Calculated properties

PBEsol+DMFT predicts that the CN₂VW₂(112̄0) surface in P6̄m2, hexagonal (5.7 Å thick) has a maximum PM-phase persistent d-shell moment of 0.350 μ_B, a maximum equal-time d-shell moment of 1.780 μ_B and a quasiparticle mass renormalisation of 1.133.
HSE06 gives O₆PbRuTe in P312, trigonal (-2% (0001) biaxial strain) an atomic volume of 14 Å³ per atom.
r²SCAN predicts that C₅Ta₂TiV₂ in R3m, rhombohedral has an E_form of -0.7 eV per atom.
r²SCAN gives Co₄Sn₄Sr₃ in I4̄3m, cubic an imaginary part of the dielectric constant due to interband transitions at 3 eV of 11 and an imaginary part of the dielectric constant due to interband transitions at 5 eV of 7.0.
vdW-DF2 predicts that a neutral platinum-on-zinc antisite defect in Pt₆WZn in P4/mmm, tetragonal (32-atom host supercell) has a DOS within ~0.4 eV of EF of 0.789 states/eV per atom.
r2SCAN+U shifted to the HSE06 gap predicts that HfMnO₆Sr₂ in P4/mmm, tetragonal has a n(0) of 2.32, a high-frequency dielectric constant of 5.37, a RI at 589 nm of 2.76, a birefringence in the long-wavelength limit of 0.161, a birefringence value (Δn) at λ = 589 nm of 0.612 and a direct absorption edge (α = 1 μm⁻¹) of 1.64 eV.
r²SCAN predicts that Ni₂PtRhSi₂ in P4mm, tetragonal has a L* value of 77, a redness (a*) of -1, a CIE 1976 b* coordinate of 2 and a chroma C* of 2.
r²SCAN predicts that Cu₂Ga₂S₃Se in C2, monoclinic has a formation energy relative to the convex hull of 5 meV atom⁻¹, a cohesive energy of 3.78 eV per atom and a crystallographic density Dx of 4.74 g/cc.
r²SCAN predicts that Al₃NiY₁₀ in P6₃/mmc, hexagonal has a ⟨q_Bader⟩(Ni) of -2.81 e and a ⟨q_Bader⟩(Al) of -2.07 e.
r²SCAN gives ScYZn₂ in Fm3̄m, cubic a real part of the relative permittivity at 633 nm of -1.6 and an absorptive part ε2 of the complex permittivity for 633 nm light of 17.
r2SCAN+rVV10 predicts that cubic ScSb (100) grown on cubic ZrOS (100) (remark: this method failed a lab check: work of separation) has a work of separation (WoS) of 1.48 J/m^2.
PBEsol0 predicts that BaRaPd2O6 in P3m1 has a theoretical direct band gap of 4.382 eV.
r²SCAN gives Ge₂TaTi₂ in P4/mbm, tetragonal a reflectance at a wavelength of 450 nm of 47 %, a reflectance at a wavelength of 550 nm of 50 %, a reflectance at a wavelength of 633 nm of 49 % and a reflectance at a wavelength of 650 nm of 50 %.
r2SCAN + spin-orbit coupling gives free carriers (electrons) in BaO₆Ta₂ in Pbam, orthorhombic a S at carrier concentration 1e+18 cm⁻³ and T = 600 K of -694 μV K⁻¹, a S at carrier concentration 1e+19 cm⁻³ and T = 600 K of -496 μV K⁻¹, a S at carrier concentration 1e+20 cm⁻³ and T = 600 K of -300 μV K⁻¹ and a S at carrier concentration 1e+21 cm⁻³ and T = 600 K of -124 μV K⁻¹.
r²SCAN gives Ge₅Si₃ in P4̄3m, cubic (remark: without LO-TO splitting) a highest Γ-point phonon frequency of 408 cm-1.
r2SCAN+SOC gives a neutral platinum vacancy (site 2 of 3) in Ca₂Pt₄Si₃Zn in P4̄m2, tetragonal (40-atom host supercell) a DOS within ~0.4 eV of EF of 0.455 states/eV per atom.
r²SCAN gives Hf3Zr2Hg2C2N2 in R-3m an atomic volume of 15 Å³ per atom.
r2SCAN+rVV10 with HSE06 band edges predicts that a native sulfur interstitial in S₂W in P6̄m2, hexagonal (remark: further charges may be stable) has an E(0/2-) - E_VBM of 1.48 eV and an E_CBM - E(0/2-) of 0.21 eV.
r²SCAN predicts that GaInS₅Sr₂ in Cmc2₁, orthorhombic has an elastic modulus c11 of 121 GPa, an elastic modulus c12 of 39.7 GPa, an elastic modulus c13 of 27.3 GPa, an elastic modulus c22 of 50.6 GPa, an elastic modulus c23 of 47.0 GPa and an elastic modulus c33 of 70.3 GPa.
r2SCAN + spin-orbit coupling predicts that Ba₂LiSi₃ in Fddd, orthorhombic (remark: The undoped crystal's own electrons and holes change the coefficient by 10 μV/K or more up to 10¹⁹ per cm³ at 300 K, up to 10²⁰ at 600 K and up to 10²¹ at 900 K, and the second set's often at heavier doping and lower temperature too. Those values, of which some even have their sign reversed, hang on the gap, and on giving electrons and holes the same relaxation time. r2SCAN usually makes a gap too narrow. HSE06 gives these bands a gap of 0.34 eV) has an intrinsic Saa(300 K) of -368 μV K⁻¹, an intrinsic Saa(600 K) of -194 μV K⁻¹, an intrinsic Saa(900 K) of -149 μV K⁻¹, an intrinsic Sbb(300 K) of -271 μV K⁻¹, an intrinsic Sbb(600 K) of -131 μV K⁻¹ and an intrinsic Sbb(900 K) of -81 μV K⁻¹.
r²SCAN gives Ca₂GaNSn in P2₁/m, monoclinic an atomic volume of 22 Å³ per atom.
HSE06 predicts that RbS₄Se in P1̄, triclinic has a theoretical min. direct gap of 1.80 eV and a theoretical Eg (with SOC) of 1.76 eV.
r²SCAN gives F₄PbPd in I4/mcm, tetragonal an electron Fröhlich coupling constant of 5.26, an electron polaron stabilization energy of 175 meV, an effective mass of the electron polaron of 6.6 m_0, an αh of 5.71 and a ⟨ħω_LO⟩ of 31 meV.
LDA predicts that K3SeO4H in P-43m has a total (electronic + ionic) dielectric constant of 6.
PBEsol gives InMg₂ in P6̄2m, hexagonal an E_form of -0.1 eV per atom.
r²SCAN predicts that the Ca₂Zn₃(100) surface in P4/mbm, tetragonal (14.1 Å thick) has an average nearest-neighbor distance ⟨dNN⟩ of 2.777 angstrom, a vertical distance between the film's topmost and bottommost nuclei of 13.45 angstrom and a shortest interatomic contact of 2.545 angstrom.
r2SCAN+rVV10 gives AgGaMgSe₃ in Cm, monoclinic an atomic volume of 25 Å³ per atom.
HSE06+D3 predicts that zinc-blende GeSi has a net spin moment of 0.0 μB per atom.
r2SCAN shifted to the HSE06 gap gives Ba₂F₂MnS₃ in Pnma, orthorhombic a RI at 589 nm (along a) of 0.81, a nb(589 nm) of 2.60 and a refractive index for 589 nm light polarised parallel to the c-axis of 1.80.
r²SCAN gives AlRh₄Sc₂Zn in P4/mmm, tetragonal a nearest-neighbour Rh–Al distance of 2.66 angstrom, a nearest-neighbour Sc–Rh distance of 2.66 angstrom and a nearest-neighbour Rh–Zn distance of 2.69 angstrom.
GW (G₀W₀@r2SCAN) gives V2MoO8 in Cmm2 (+1.5% uniaxial strain along [100], other dimensions held) a theoretical direct band gap of 2.446 eV.
r2SCAN+rVV10 gives AlBe₂N₄Nb in I4̄2m, tetragonal a net spin moment of 0.0 μB per atom.